First-principles data

VZr3Te8 (R-3m, no. 166), atomically thin sheet, 2-layer stack by rVV10 → energy of cleavage 0.41 J/m²
PdNa2Cl6 (R-3, no. 148), atomically thin sheet, 3-layer stack by HSE06+D3 → energy of cleavage 0.19 J/m²